trigonal RbCsSF6 [P3m1, trigonal] | r²SCAN | lowest optical phonon at the zone centre (negative if imaginary): 57.10 cm⁻¹
orthorhombic AuTa [Cmcm, orthorhombic] | HSE12s | lowest optical phonon at the zone centre (negative if imaginary): 47.88 cm⁻¹
hexagonal ScRbO2 [P63/mmc, hexagonal], P = 1.5 GPa | GGA-PBEsol | lowest optical phonon at the zone centre (negative if imaginary): 72.30 cm⁻¹
trigonal LaCsS2O8 [P-3m1, trigonal] | r²SCAN | lowest optical phonon at the zone centre (negative if imaginary): -45.69 cm⁻¹ | mean electronic relative permittivity: 2.333 | long-wavelength refractive index (mean over directions): 1.527 | birefringence (extraordinary less ordinary index): -0.020
monoclinic BiLaO4 [C2/c, monoclinic] | r²SCAN | lowest optical phonon at the zone centre (negative if imaginary): 92.54 cm⁻¹ | mean electronic relative permittivity: 5.040 | long-wavelength refractive index (mean over directions): 2.245
tetragonal CdNiPt4 [P4/mmm, tetragonal] | GGA-PBEsol | lowest optical phonon at the zone centre (negative if imaginary): 57.85 cm⁻¹
rhombohedral GeAs2Te4 [R-3m, rhombohedral], uniaxially strained by -1.2% along [1-100] | DFT-LDA | lowest optical phonon at the zone centre (negative if imaginary): -30.63 cm⁻¹
tetragonal ordered Cd0.8Mg0.2S0.8Te0.2 [I-4m2, tetragonal] | PET-MAD-S 1.6 (machine-learned potential) | lowest optical phonon at the zone centre (negative if imaginary): 35.05 cm⁻¹ | mean lattice thermal conductivity at 300 K: 4.460 W/(m K) | lattice thermal conductivity across the c axis at 300 K: 5.381 W/(m K) | mean lattice thermal conductivity at 300 K with a single isotope of each element: 4.564 W/(m K)
rhombohedral ordered Hg0.4Zn0.6S0.2Te0.8 [R3m, rhombohedral], in the unit cell of Cd2Zn3STe4 | r²SCAN (remark: doubtful: differences from other cells or methods may come from unequal k-meshes, smearings or other settings) | lowest optical phonon at the zone centre (negative if imaginary): 17.67 cm⁻¹
fluorite-type cobalt disilicide, applied [110]–[001] shear of +2.25% | HSE | lowest optical phonon at the zone centre (negative if imaginary): 333.6 cm⁻¹
orthorhombic caesium lead bromide [Pnma, orthorhombic], uniaxially strained by +1.6% along [010] | GGA-PBEsol | lowest optical phonon at the zone centre (negative if imaginary): 18.72 cm⁻¹ | mean electronic relative permittivity: 4.082 | long-wavelength refractive index (mean over directions): 2.020
orthorhombic Sn2InPtBa [Imm2, orthorhombic], biaxially strained by +1.6% in the (001) plane | r²SCAN | lowest optical phonon at the zone centre (negative if imaginary): 47.35 cm⁻¹
orthorhombic ordered AlP0.2As0.4Sb0.4 [Imm2, orthorhombic] | r²SCAN | lowest optical phonon at the zone centre (negative if imaginary): 63.57 cm⁻¹
monoclinic Nb3TiB4 [Cm, monoclinic] | PET-OMat-S (machine-learned potential) | lowest optical phonon at the zone centre (negative if imaginary): 213.7 cm⁻¹
orthorhombic ordered In0.4Ga0.2Al0.4Sb [Imm2, orthorhombic] | GGA-PBEsol | lowest optical phonon at the zone centre (negative if imaginary): 37.82 cm⁻¹
rhombohedral ordered Mg0.25Cd0.75Se0.25Te0.75 [R3m, rhombohedral], applied [11-20]–[0001] shear of +3.6% | GGA-PBEsol | lowest optical phonon at the zone centre (negative if imaginary): 22.79 cm⁻¹
3C-carborundum [F-43m, cubic], biaxially strained by +0.5% in the (111) plane | GFN1-xTB (tight binding) | lowest optical phonon at the zone centre (negative if imaginary): 675.9 cm⁻¹
ZrNbAs [I4/mmm], on the lattice of ZrNbSb | PET-OMat-S (machine-learned potential) | lowest optical phonon at the zone centre (negative if imaginary): 84.32 cm⁻¹
trigonal LaLi2S3 [P-3m1, trigonal] | GGA-PBEsol | lowest optical phonon at the zone centre (negative if imaginary): 29.11 cm⁻¹
rhombohedral PbPdF6 [R-3m, rhombohedral] | N12 | lowest optical phonon at the zone centre (negative if imaginary): -43.00 cm⁻¹ | mean electronic relative permittivity: 3.714 | long-wavelength refractive index (mean over directions): 1.927
r-boron nitride [R3m, rhombohedral] | rev-vdW-DF2 | lowest optical phonon at the zone centre (negative if imaginary): 741.3 cm⁻¹
tetragonal Y2AsN [P4/mmm, tetragonal] | vdW-DF3-opt2 | lowest optical phonon at the zone centre (negative if imaginary): -170.2 cm⁻¹
3R-niobium(IV) sulfide, biaxially strained by +0.5% in the (0001) plane | rVV10 | lowest optical phonon at the zone centre (negative if imaginary): 200.4 cm⁻¹
D019 SnFe3, +2.4% (0001) biaxial strain, out-of-plane dimension fixed | GGA-PBEsol | lowest optical phonon at the zone centre (negative if imaginary): 102.8 cm⁻¹